formula	case	functional	share of the lattice thermal conductivity that is tunnelling between modes at 300 K by the Boltzmann equation in r2SCAN, with one element's mass changed [%]	share of the heat-carrying phonons' scattering that is by four-phonon collisions at 300 K by the Boltzmann equation in r2SCAN, with one element's mass changed [%]	free path beyond which half of the heat is carried at 300 K by the Boltzmann equation in r2SCAN, with one element's mass changed [nm]	lattice thermal conductivity along a at 300 K by the Boltzmann equation in r2SCAN, with one element's mass changed [W/(m K)]	lattice thermal conductivity along b at 300 K by the Boltzmann equation in r2SCAN, with one element's mass changed [W/(m K)]	lattice thermal conductivity along c at 300 K by the Boltzmann equation in r2SCAN, with one element's mass changed [W/(m K)]
chalcopyrite MgSnP₂	temperature: 300, grain: 20, mass of: P, mass: 74.9	Boltzmann equation in r²SCAN+rVV10, with P's mass set to 74.9	0.88	8.9	251.2	16.73	16.73	18.20